compound; symmetry; functional; result
Pb2SrSb2; P-3m1; r2SCAN meta-GGA; unit cell volume (Z = 1) 184.2 Å³
hexagonal FeGe; P6/mmm; HSE06 hybrid DFT; unit cell volume (6 atoms) 93.69 Å³
InAl2P2Sb; I-4m2; PET-OMat-S (machine-learned potential); unit cell volume (Z = 2) 306.7 Å³
Cs2InBiBrCl5; I4mm; PET-OMat-S (machine-learned potential); "unit cell volume 787.4 Å³; number of formula units Z 2"
Zr2CSn MAX phase; P63/mmc; r2SCAN meta-GGA; "unit cell volume 144.7 Å³; number of formula units Z 2"
Al2IrBa; R-3m; r2SCAN meta-GGA; "unit cell volume (hexagonal axes) 293.9 Å³; number of atoms in the cell 12"
Ag2Sc; I4/mmm; PET-OMAD-S (machine-learned potential); "unit cell volume 107.9 Å³; number of atoms in the cell 6"
SnSrCs2GeSe4; Cm; DFT (PBEsol); unit cell volume (Z = 2) 584.2 Å³
PtMgRa2O6; Fm-3m; r2SCAN meta-GGA; unit cell volume (Z = 4) 554.0 Å³
Mn3NiZnGa; P3m1; DFT (PBE); "unit cell volume 78.96 Å³; number of atoms in the cell 6"
Al2Mg3BaGe2O10Cl2; C2; r2SCAN meta-GGA; "unit cell volume 536.8 Å³; number of atoms in the cell 40"
phosphoric acid; P2_1/c; MS2; unit cell volume (Z = 4) 340.5 Å³
B32 InLi; -; DFT-LDA; "unit cell volume 296.6 Å³; number of formula units Z 8"
Rh4CoAl5; P4/mmm; DFT (PBEsol); "unit cell volume 127.7 Å³; number of atoms in the cell 10"
Sn2PbSrO6; P4/mmm; DFT (PBEsol); "unit cell volume 134.4 Å³; number of atoms in the cell 10; volume per atom 13.44 Å³"
AlLiNa2As2; Ibam; r2SCAN meta-GGA; unit cell volume (24 atoms) 495.8 Å³
Mg3CdSe4; R-3m; PET-OMAD-S (machine-learned potential); "unit cell volume (hexagonal axes) 498.9 Å³; number of formula units Z 3"
ScBa3Te2S3; P6_3/mcm; r2SCAN+rVV10; unit cell volume (18 atoms) 539.8 Å³
ZnTaMg; P4/nmm; r2SCAN+SOC; "unit cell volume 104.4 Å³; number of atoms in the cell 6; volume per atom 17.40 Å³"
Zn5Pd2; P4/mbm; r2SCAN meta-GGA; "unit cell volume 208.8 Å³; number of atoms in the cell 14"
Zr7SiAs6; R-3; r2SCAN meta-GGA; unit cell volume (hexagonal axes, Z = 3) 853.4 Å³
Ag2Ga2STe3; P1; PET-OMAD-S (machine-learned potential); "unit cell volume 219.2 Å³; number of atoms in the cell 8"
CdCuAgSiTe4; I-4; DFT-LDA; unit cell volume (16 atoms) 449.6 Å³
Al3In2AsSb4; R3m; r2SCAN-L; "unit cell volume (hexagonal axes) 909.1 Å³; number of formula units Z 3; volume per atom 30.30 Å³"
MoIr5; P2/m; HSE06 hybrid DFT; "unit cell volume 84.91 Å³; number of atoms in the cell 6"
MgZr4N5; Immm; r2SCAN+SOC; "unit cell volume (20 atoms) 235.5 Å³; volume per atom 11.78 Å³"
Bi16Te3; R-3m; r2SCAN+rVV10; unit cell volume (hexagonal axes, Z = 3) 2010 Å³
AlInZrLu; P4mm; PET-OMAD-S (machine-learned potential); "unit cell volume (Z = 1) 84.68 Å³; volume per atom 21.17 Å³"
IO3; R-3; r2SCAN+rVV10; unit cell volume (hexagonal axes, 24 atoms) 298.1 Å³
AlMg2NaS4; I-42m; PET-MAD-S 1.6 (machine-learned potential); "unit cell volume 364.6 Å³; number of formula units Z 2"
Ga5AuBa2; Cmcm; r2SCAN meta-GGA; unit cell volume (32 atoms) 812.5 Å³
Lu2CBr2; R-3m; r2SCAN+rVV10; unit cell volume (hexagonal axes, 15 atoms) 328.9 Å³